DFT results

Task: estimate the r2SCAN+rVV10 result for TmWO3(PO4) (space group Pm, #6).
Answer: volume per atom 14.0 Å³/atom

Task: estimate the LDA+U result for the lithium barium titanium oxide Li2BaTiO4 (space group I-42m, #121).
Answer: volume per atom 12.7 Å³/atom

Task: estimate the GGA-PBEsol result for the manganese germanide MnGe2 (space group I4/mmm, #139).
Answer: volume per atom 13.4 Å³/atom

Q: What does rVV10 give for the thallium lead sulfide Tl2Pb2S3 (space group C2/m, #12) (+1% biaxial strain in the (001) plane)?
A: The volume per atom is 29.6 Å³/atom.

Task: estimate the r2SCAN+rVV10 result for the manganese indium gallium arsenide Mn3InGaAs4 (space group P21/m, #11).
Answer: volume per atom 19.4 Å³/atom

Q: What does OFR2 give for the vanadium tantalum titanium carbide V3Ta2TiC6 (space group P4mm, #99)?
A: The volume per atom is 9.9 Å³/atom.

Q: What does rev-vdW-DF2 give for BiSb2S3 (space group P-3m1, #164)?
A: The volume per atom is 26.3 Å³/atom.

Q: What does r²SCAN give for intermetallic Sc5HfAl3 (space group P63/mcm, #193)?
A: The volume per atom is 20.9 Å³/atom.